Calculated properties

Within DFT (PBEsol), Al₄N₂AsP [Cc] is found to have a cell volume of 477.9 Å³ and a number of atoms in the cell of 32.
Within rVV10, Y₄Se₃SCl₄ [Fmm2] is found to have a cell volume (48 atoms) of 1360 Å³.
YSc₂AlN₄ [Fmmm] was studied in PET-OMat-S (machine-learned potential), where its cell volume (64 atoms) equals 752.7 Å³ and its volume per atom equals 11.76 Å³.
Ga5InN6 [P2/m] was studied in MACE-MPA-0 (machine-learned potential), where its cell volume equals 128.6 Å³, its number of atoms in the cell equals 12 and its volume per atom equals 10.72 Å³.
Within DFT (r2SCAN), Nb₃Pd [Cmmm] is found to have a cell volume (8 atoms) of 136.7 Å³ and a volume per atom of 17.09 Å³.
InGaN₂ [R3̄m] was studied in DFT (r2SCAN), where its cell volume (hexagonal axes) equals 131.8 Å³ and its number of formula units Z equals 3.
Within DFT (r2SCAN), Ca₂NbO₄ [I4/mmm] is found to have a cell volume (Z = 2) of 188.7 Å³.
SrAu₂AgAl₂ [P3̄m1] was studied in DFT (r2SCAN), where its cell volume (Z = 1) equals 127.1 Å³.
Within DFT (r2SCAN), ScNiSi₃ [Cmmm] is found to have a cell volume of 301.6 Å³ and a number of atoms in the cell of 20.
Al₅Ga₂P₆As [R3m] was studied in DFT (PBEsol), where its cell volume (hexagonal axes, Z = 3) equals 869.7 Å³ and its volume per atom equals 20.71 Å³.
Within DFT (r2SCAN), Pt₄SnSi [R3̄m] is found to have a cell volume (hexagonal axes) of 307.8 Å³ and a number of formula units Z of 3.
TaV₃Zn₂C₂ [P3m1] was studied in DFT (r2SCAN), where its cell volume (Z = 1) equals 99.94 Å³ and its volume per atom equals 12.49 Å³.
Ru₃Si₂ [P6̄m2] was studied in PET-OMat-S (machine-learned potential), where its cell volume (Z = 1) equals 74.18 Å³.
Within DFT (PBEsol), Ca₃N₂ [P6₃/mmc] is found to have a cell volume of 186.6 Å³ and a number of formula units Z of 2.
Within DFT (r2SCAN), NaSnP [R3m] is found to have a cell volume (hexagonal axes) of 232.4 Å³ and a number of formula units Z of 3.
ZnSiN₂ [R3̄m] was studied in PET-OMAD-S+D3(BJ) (machine-learned potential), where its cell volume (hexagonal axes) equals 99.99 Å³ and its number of formula units Z equals 3.
Within DFT (r2SCAN), Mg3AgGa2Al3 [P-62m] is found to have a cell volume (9 atoms) of 164.4 Å³.
Within DFT (r2SCAN), Rh₂NiAl₃ [P4/mmm] is found to have a cell volume of 76.50 Å³ and a number of formula units Z of 1.
Within SevenNet-0+D3(BJ) (machine-learned potential), Cu₂InAlO₄ [C2/m] is found to have a cell volume (16 atoms) of 191.5 Å³ and a volume per atom of 11.97 Å³.
TlMnFeCl5 [P-1] was studied in r2SCAN+U+rVV10, where its cell volume equals 398.9 Å³ and its number of formula units Z equals 2.
Within DFT (r2SCAN), Cs₂SnCl₄I₂ [I4/mmm] is found to have a cell volume (Z = 2) of 659.4 Å³ and a volume per atom of 36.63 Å³.
Within r2SCAN+SOC, BaZrN₂ [R3̄m] is found to have a cell volume (hexagonal axes) of 191.0 Å³ and a number of formula units Z of 3.
Within DFT (r2SCAN), BaAg₂GeTe₄ [I222] is found to have a cell volume of 530.6 Å³ and a number of formula units Z of 2.
Within DFT (PBEsol), Hf4Mo3 [R-3m] is found to have a cell volume (hexagonal axes) of 381.9 Å³ and a number of formula units Z of 3.
Within WC, Zn₂TiSnO₆ [R3] is found to have a cell volume (hexagonal axes) of 325.6 Å³ and a number of formula units Z of 3.
Within DFT (PBEsol), CuNi₂Sn [P4/mmm] is found to have a cell volume (Z = 1) of 51.23 Å³.
TlBi₁₂O₂₀ [I23] was studied in DFT (r2SCAN), where its cell volume equals 1069 Å³ and its number of atoms in the cell equals 66.
ScAgS₂ [R3m] was studied in PET-OMAD-S (machine-learned potential), where its cell volume (hexagonal axes) equals 240.2 Å³, its number of atoms in the cell equals 12 and its volume per atom equals 20.01 Å³.
Sr₂TiMoTe₆ [P3̄m1] was studied in DFT (PBE), where its cell volume equals 310.8 Å³ and its number of formula units Z equals 1.
TaRuGe [P6̄m2] was studied in DFT (r2SCAN), where its cell volume (3 atoms) equals 45.76 Å³.
Cu₂MoSe₄ [Fmm2] was studied in r2SCAN+rVV10, where its cell volume equals 652.2 Å³ and its number of atoms in the cell equals 28.
Within PET-OMAD-S (machine-learned potential), defect chalcopyrite CdAl₂S₄ is found to have a cell volume of 309.3 Å³ and a number of atoms in the cell of 14.